1. Ca$_{4}$P$_{2}$Te [Fd$\bar{3}$m, #227], 300 K: r2SCAN+rVV10 lattice contribution to the thermal conductivity 3.4 W/m-K, lattice thermal conductivity κ$_{pure}$ of isotopically pure material 3.5 W/m-K, phonon thermal conductivity for a grain size of 100 nm 2.4 W/m-K, lattice heat diffusivity 2.9 mm²/s, volumetric specific heat at constant volume 1.17 MJ/(m³ K), heat-capacity-weighted relative anharmonic linewidth (% of phonon frequency) 1.6
2. Mg$_{6}$SeS$_{5}$ [C2/m, #12], 600 K: r²SCAN lattice contribution to the thermal conductivity 3.2 W/m-K, lattice thermal conductivity κ$_{pure}$ of isotopically pure material 3.2 W/m-K, phonon thermal conductivity for a grain size of 100 nm 2.4 W/m-K, lattice heat diffusivity 1.4 mm²/s, volumetric specific heat at constant volume 2.23 MJ/(m³ K), heat-capacity-weighted relative anharmonic linewidth (% of phonon frequency) 4.8
3. wurtsalt ZrZnN$_{2}$ [P3m1, #156], 300 K: r²SCAN lattice contribution to the thermal conductivity 8.0 W/m-K, lattice thermal conductivity κ$_{pure}$ of isotopically pure material 8.2 W/m-K, phonon thermal conductivity for a grain size of 100 nm 5.7 W/m-K, lattice heat diffusivity 3.0 mm²/s, volumetric specific heat at constant volume 2.64 MJ/(m³ K), heat-capacity-weighted relative anharmonic linewidth (% of phonon frequency) 3.4
4. CaPdP2O7 [Imma], at 600 K: r²SCAN lattice thermal conductivity along the a axis 2.1 W/m-K, b-axis lattice thermal conductivity 1.8 W/m-K, κ$_{L}$ along c 2.2 W/m-K
5. BeCu$_{2}$SiTe$_{4}$ [I$\bar{4}$2m, #121], 600 K: r2SCAN+rVV10 lattice contribution to the thermal conductivity 6.3 W/m-K, lattice thermal conductivity κ$_{pure}$ of isotopically pure material 6.4 W/m-K, phonon thermal conductivity for a grain size of 100 nm 3.5 W/m-K, lattice heat diffusivity 3.9 mm²/s, volumetric specific heat at constant volume 1.64 MJ/(m³ K), heat-capacity-weighted relative anharmonic linewidth (% of phonon frequency) 2.6
6. Cr$_{11}$K$_{3}$S$_{18}$ [C2/m, #12], 600 K: r²SCAN lattice contribution to the thermal conductivity 2.2 W/m-K, lattice thermal conductivity κ$_{pure}$ of isotopically pure material 2.2 W/m-K, phonon thermal conductivity for a grain size of 100 nm 1.9 W/m-K, lattice heat diffusivity 1.0 mm²/s, volumetric specific heat at constant volume 2.13 MJ/(m³ K), heat-capacity-weighted relative anharmonic linewidth (% of phonon frequency) 2.4
7. ZnSnO2 [C2/m], at 300 K: r²SCAN lattice contribution to the thermal conductivity 2.0 W/m-K, lattice thermal conductivity κ$_{pure}$ of isotopically pure material 2.0 W/m-K, phonon thermal conductivity for a grain size of 100 nm 1.7 W/m-K, lattice heat diffusivity 0.89 mm²/s, volumetric specific heat at constant volume 2.28 MJ/(m³ K), heat-capacity-weighted relative anharmonic linewidth (% of phonon frequency) 4.5
8. SrRh$_{2}$P$_{4}$O$_{14}$ [P$\bar{1}$, #2], 600 K: r²SCAN lattice thermal conductivity along the a axis 1.9 W/m-K, b-axis lattice thermal conductivity 2.1 W/m-K, κ$_{L}$ along c 1.7 W/m-K
9. NdTaO4 [P2/c], at 600 K: r²SCAN lattice contribution to the thermal conductivity 3.7 W/m-K, lattice thermal conductivity κ$_{pure}$ of isotopically pure material 3.7 W/m-K, phonon thermal conductivity for a grain size of 100 nm 2.9 W/m-K, lattice heat diffusivity 1.3 mm²/s, volumetric specific heat at constant volume 2.90 MJ/(m³ K), heat-capacity-weighted relative anharmonic linewidth (% of phonon frequency) 4.0
10. eta-manganese(II) nitride, 600 K: r²SCAN (remark: metallic, and in good metals electrons carry most of the heat; by PBEsol, their part is 12 W/(m K) at 300 K; the lattice part leaves out scattering by electrons, so may be too high) lattice contribution to the thermal conductivity 8.8 W/m-K, lattice thermal conductivity κ$_{pure}$ of isotopically pure material 8.8 W/m-K, phonon thermal conductivity for a grain size of 100 nm 7.2 W/m-K, lattice heat diffusivity 2.4 mm²/s, volumetric specific heat at constant volume 3.70 MJ/(m³ K), heat-capacity-weighted relative anharmonic linewidth (% of phonon frequency) 2.8
11. CrGa$_{2}$SbO$_{8}$ [Cmmm, #65], 300 K: r2SCAN+U lattice contribution to the thermal conductivity 13 W/m-K, lattice thermal conductivity κ$_{pure}$ of isotopically pure material 13 W/m-K, phonon thermal conductivity for a grain size of 100 nm 8.6 W/m-K, lattice heat diffusivity 4.3 mm²/s, volumetric specific heat at constant volume 2.97 MJ/(m³ K), heat-capacity-weighted relative anharmonic linewidth (% of phonon frequency) 2.1
12. FeCaO$_{2}$Cl [C2/m, #12], 300 K: r2SCAN+U lattice thermal conductivity along the a axis 5.5 W/m-K, b-axis lattice thermal conductivity 7.0 W/m-K, κ$_{L}$ along c 2.6 W/m-K
13. CuO (cupric oxide) [I4/m, #87], 600 K: r²SCAN lattice thermal conductivity along the a axis 7.9 W/m-K, b-axis lattice thermal conductivity 7.9 W/m-K, κ$_{L}$ along c 18 W/m-K
14. CdCN$_{2}$ (cadmium cyanamide) [R$\bar{3}$m, #166], 300 K: r²SCAN lattice thermal conductivity along the a axis 5.7 W/m-K, b-axis lattice thermal conductivity 5.7 W/m-K, κ$_{L}$ along c 9.4 W/m-K
15. BiNi2FeO6 [R3], at 300 K: r2SCAN+U lattice contribution to the thermal conductivity 9.9 W/m-K, lattice thermal conductivity κ$_{pure}$ of isotopically pure material 10 W/m-K, phonon thermal conductivity for a grain size of 100 nm 4.9 W/m-K, lattice heat diffusivity 3.3 mm²/s, volumetric specific heat at constant volume 2.98 MJ/(m³ K), heat-capacity-weighted relative anharmonic linewidth (% of phonon frequency) 1.5
16. Ga$_{2}$S$_{3}$ (gallium(III) sulfide) [Imm2, #44], 300 K: r²SCAN lattice thermal conductivity along the a axis 22 W/m-K, b-axis lattice thermal conductivity 10 W/m-K, κ$_{L}$ along c 9.2 W/m-K
17. Mn$_{2}$P$_{2}$S$_{7}$ [C2, #5], 600 K: r²SCAN lattice thermal conductivity along the a axis 1.1 W/m-K, b-axis lattice thermal conductivity 0.95 W/m-K, κ$_{L}$ along c 1.1 W/m-K
18. MoMg$_{3}$N$_{4}$ [Pmn2$_{1}$, #31], 600 K: r²SCAN lattice contribution to the thermal conductivity 18 W/m-K, lattice thermal conductivity κ$_{pure}$ of isotopically pure material 19 W/m-K, phonon thermal conductivity for a grain size of 100 nm 11 W/m-K, lattice heat diffusivity 6.1 mm²/s, volumetric specific heat at constant volume 2.93 MJ/(m³ K), heat-capacity-weighted relative anharmonic linewidth (% of phonon frequency) 1.6
19. Y$_{2}$Cl$_{3}$ (yttrium sesquichloride) [C2/m, #12], 300 K: r2SCAN+rVV10 lattice thermal conductivity along the a axis 2.3 W/m-K, b-axis lattice thermal conductivity 6.3 W/m-K, κ$_{L}$ along c 2.6 W/m-K
20. Ba$_{2}$GeSe$_{2}$S$_{2}$ [P2$_{1}$/m, #11], 300 K: r2SCAN+rVV10 lattice contribution to the thermal conductivity 1.3 W/m-K, lattice thermal conductivity κ$_{pure}$ of isotopically pure material 1.3 W/m-K, phonon thermal conductivity for a grain size of 100 nm 0.99 W/m-K, lattice heat diffusivity 0.95 mm²/s, volumetric specific heat at constant volume 1.34 MJ/(m³ K), heat-capacity-weighted relative anharmonic linewidth (% of phonon frequency) 2.5
21. α-nickel(II) pyrophosphate [P2$_{1}$/c, #14], 300 K: r2SCAN+U lattice thermal conductivity along the a axis 6.3 W/m-K, b-axis lattice thermal conductivity 4.8 W/m-K, κ$_{L}$ along c 5.9 W/m-K
22. Cu2FeSiSe4 [I-42m], at 300 K: r²SCAN lattice contribution to the thermal conductivity 6.1 W/m-K, lattice thermal conductivity κ$_{pure}$ of isotopically pure material 6.2 W/m-K, phonon thermal conductivity for a grain size of 100 nm 2.7 W/m-K, lattice heat diffusivity 3.3 mm²/s, volumetric specific heat at constant volume 1.83 MJ/(m³ K), heat-capacity-weighted relative anharmonic linewidth (% of phonon frequency) 1.8
23. WCl$_{3}$ (tungsten(III) chloride) [P1, #1], 300 K: r2SCAN+U+rVV10 lattice contribution to the thermal conductivity 0.91 W/m-K, lattice thermal conductivity κ$_{pure}$ of isotopically pure material 0.93 W/m-K, phonon thermal conductivity for a grain size of 100 nm 0.69 W/m-K, lattice heat diffusivity 0.56 mm²/s, volumetric specific heat at constant volume 1.63 MJ/(m³ K), heat-capacity-weighted relative anharmonic linewidth (% of phonon frequency) 1.3
24. InGaS3 [P61], at 600 K: r²SCAN lattice thermal conductivity along the a axis 1.6 W/m-K, b-axis lattice thermal conductivity 1.6 W/m-K, κ$_{L}$ along c 2.1 W/m-K